Cu2CoGeSe4 (I-4) | r2SCAN | Weiss temperature -141 K
RaCr(AsO4)2 (C2/m) | r²SCAN+U | Weiss temperature -9.0 K
GdCrPoO6 (P-31c) | r2SCAN | Weiss temperature -64 K
LaSc2Zn (Immm) | r2SCAN | Weiss temperature 35 K